DFT results

Calculations on Ca3Mg2Au2Te2 (space group R-3m) with r2SCAN+rVV10, for the best-conducting or the mean polarisation yield an energy of the lowest plasmon for the best-conducting or the mean polarisation of 12.12 eV. With r²SCAN, we obtain for Cu(AsF6)F (space group Imma) a formation energy of -2.13 eV per atom. With r2SCAN+rVV10, we obtain for potassium trichloride (space group Pnma) a change of the mean refractive index with pressure of 42.65 10⁻³ per GPa, a largest stress-optic coefficient of 67 per TPa, a largest acousto-optic figure of merit for longitudinal sound of 69.68 10⁻¹⁵ s³/kg and a largest Brillouin figure n⁷p²/ρv of 1566.2 10⁻⁹ m² s/kg. Calculations on RbBr3 (space group R-3m) with HSE yield a theoretical band gap of 3.07 eV.